Compound; Symmetry; Case; Functional; Result
alpha-SnS; Pnma, orthorhombic; temperature: 600, bands: hse06, doping: 19; Boltzmann transport at a constant relaxation time (r2SCAN's bands fitted to HSE06's, with spin-orbit coupling); "thermoelectric power from the band structure alone for 10¹⁹ electrons/cm³ at 600 K -285 μV/K; conductivity mass of electrons (n = 10¹⁹ cm⁻³, T = 600 K) 0.27 m₀; electron Fermi-surface complexity factor (carrier density 10¹⁹ cm⁻³, T = 600 K) 2.2; (S²σ)_max for electron doping (CRTA, τ = 10 fs, T = 600 K) 34.0 μW/(cm K²); maximum n-type power factor along the best axis at 600 K (τ = 10 fs) 84.9 μW/(cm K²); ratio of the maximum n-type power factor along the best axis to the worst-axis power factor at the same carrier concentration and 600 K 5.1"
PbBaCl4; P4/mmm, tetragonal; -; DFT-PBEsol; "elastic constant C13 25.29 GPa; elastic constant C33 66.21 GPa; elastic constant C44 8.05 GPa; Poisson's ratio (Hill) 0.356; longitudinal sound velocity v_l (polycrystalline) 3.470 km/s; v_t (polycrystal) 1.642 km/s"